Calculated properties

When tarbuttite (Zn2PO5H) is calculated with DFT (r2SCAN), the orientationally averaged static dielectric constant ε(0) is 7.9, the mean energy ⟨ħω⟩ of the polar phonon modes is 58 meV and the mean energy of the phonon modes ⟨E_ph⟩ is 72 meV. When CuAl5Se8 (C2) is calculated with DFT (r2SCAN), the orientationally averaged static dielectric constant ε(0) is 8.4, the mean energy ⟨ħω⟩ of the polar phonon modes is 40 meV and the mean energy of the phonon modes ⟨E_ph⟩ is 25 meV.